Calculated properties

Within HSE12s+SOC, ScPdAuSn (F-43m) is found to have a conventional cell volume of 293.6 Å³ and a number of formula units Z of 4.
Within r²SCAN, tetragonal yttrium scandium tantalum oxide (YScTa2O8) (I-4) is found to have a conventional cell volume of 279.7 Å³ and a number of formula units Z of 2.
monoclinic Sb2S3 (antimony trisulfide) (C2/m) was studied in MACE-MPA-0+D3(BJ) (machine-learned potential), where its conventional cell volume (20 atoms) equals 487.6 Å³.
Within r²SCAN, tetragonal Ba-In-Al compound BaInAl (I4/mmm) is found to have a conventional cell volume (12 atoms) of 383.1 Å³ and a volume per atom of 31.93 Å³.